* Si2HCl5 [P2_1/c, No. 14]: PBE0 calculated smallest valence-to-conduction band gap at the same k-point 6.924 eV